DFT results

- Pd$_{5}$Zn$_{2}$Sb (Fmm2), Mössbauer hyperfine parameters of 121Sb: r²SCAN isomer shift against InSb (Sb) 1.38 mm/s, quadrupole coupling (Sb) -0.45 mm/s, field gradient Vzz (Sb) 1.02 ×10²¹ V/m², field gradient's asymmetry (Sb) 0.91
- HgSn3SbP (P21/m), 121Sb Mössbauer spectrum: r2SCAN+rVV10 isomer shift against InSb (Sb) -1.31 mm/s, quadrupole coupling (Sb) -0.49 mm/s, field gradient Vzz (Sb) 1.12 ×10²¹ V/m², field gradient's asymmetry (Sb) 0.09
- Pb$_{2}$SbI (R$\bar{3}$m), Mössbauer hyperfine parameters of 121Sb: r2SCAN+rVV10 isomer shift against InSb (Sb) 0.14 mm/s, quadrupole coupling (Sb) 2.34 mm/s, field gradient Vzz (Sb) -5.33 ×10²¹ V/m², field gradient's asymmetry (Sb) 0.00
- CsCl-type thorium monoantimonide, Mössbauer hyperfine parameters of 121Sb: r2SCAN+rVV10 isomer shift against InSb (Sb) 1.25 mm/s, quadrupole coupling (Sb) 0.00 mm/s
- SrCaZnSbP (Cmc21), 121Sb Mössbauer spectrum: r2SCAN+rVV10 isomer shift against InSb (Sb) 1.23 mm/s, quadrupole coupling (Sb) 4.03 mm/s, field gradient Vzz (Sb) -9.19 ×10²¹ V/m², field gradient's asymmetry (Sb) 0.14
- Hf$_{5}$CuSb$_{3}$ (P6$_{3}$/mcm), Mössbauer hyperfine parameters of 121Sb: r²SCAN isomer shift against InSb (Sb) 2.19 mm/s, quadrupole coupling (Sb) 1.66 mm/s, field gradient Vzz (Sb) -3.78 ×10²¹ V/m², field gradient's asymmetry (Sb) 0.90
- SmPdSb (P6$_{3}$/mmc), Mössbauer hyperfine parameters of 121Sb: r²SCAN isomer shift against InSb (Sb) 2.27 mm/s, quadrupole coupling (Sb) 3.26 mm/s, field gradient Vzz (Sb) -7.43 ×10²¹ V/m², field gradient's asymmetry (Sb) 0.00
- InGe$_{2}$SbTe$_{5}$ (P3m1), Mössbauer hyperfine parameters of 121Sb: r2SCAN+rVV10 isomer shift against InSb (Sb) -5.87 mm/s, quadrupole coupling (Sb) -0.99 mm/s, field gradient Vzz (Sb) 2.25 ×10²¹ V/m², field gradient's asymmetry (Sb) 0.00
- CuSbOSe (Aem2), Mössbauer hyperfine parameters of 121Sb: r²SCAN isomer shift against InSb (Sb) -6.21 mm/s, quadrupole coupling (Sb) 9.13 mm/s, field gradient Vzz (Sb) -20.8 ×10²¹ V/m², field gradient's asymmetry (Sb) 0.23
- La$_{4}$Ge$_{2}$Sb (I$\bar{4}$2d), Mössbauer hyperfine parameters of 121Sb: r²SCAN isomer shift against InSb (Sb) 1.19 mm/s, quadrupole coupling (Sb) -3.07 mm/s, field gradient Vzz (Sb) 7.00 ×10²¹ V/m², field gradient's asymmetry (Sb) 0.00
- magnesium antimonide (Fdd2), Mössbauer hyperfine parameters of 121Sb: r2SCAN+rVV10 isomer shift against InSb (Sb) 1.24 mm/s, quadrupole coupling (Sb) -3.14 mm/s, field gradient Vzz (Sb) 7.16 ×10²¹ V/m², field gradient's asymmetry (Sb) 0.38
- Sn4SbTeSe2 (P2/m), 121Sb Mössbauer spectrum: r2SCAN+rVV10 isomer shift against InSb (Sb) -0.32 mm/s, quadrupole coupling (Sb) -1.54 mm/s, field gradient Vzz (Sb) 3.52 ×10²¹ V/m², field gradient's asymmetry (Sb) 0.03
- KYCu$_{2}$Sb$_{2}$ (P$\bar{3}$m1), Mössbauer hyperfine parameters of 121Sb: r2SCAN+rVV10 isomer shift against InSb (Sb) 1.80 mm/s, quadrupole coupling (Sb) 3.57 mm/s, field gradient Vzz (Sb) -8.14 ×10²¹ V/m², field gradient's asymmetry (Sb) 0.00
- SbAsS$_{3}$ (Pnma), Mössbauer hyperfine parameters of 121Sb: r2SCAN+rVV10 isomer shift against InSb (Sb) -5.58 mm/s, quadrupole coupling (Sb) 8.17 mm/s, field gradient Vzz (Sb) -18.6 ×10²¹ V/m², field gradient's asymmetry (Sb) 0.48
- CsK$_{3}$ZnSb$_{2}$ (P6$_{3}$/mmc), Mössbauer hyperfine parameters of 121Sb: r2SCAN+rVV10 isomer shift against InSb (Sb) 0.82 mm/s, quadrupole coupling (Sb) -4.69 mm/s, field gradient Vzz (Sb) 10.7 ×10²¹ V/m², field gradient's asymmetry (Sb) 0.00
- Cs$_{2}$NiSb$_{2}$ (Cmcm), Mössbauer hyperfine parameters of 121Sb: r2SCAN+rVV10 isomer shift against InSb (Sb) 0.17 mm/s, quadrupole coupling (Sb) -12.04 mm/s, field gradient Vzz (Sb) 27.5 ×10²¹ V/m², field gradient's asymmetry (Sb) 0.08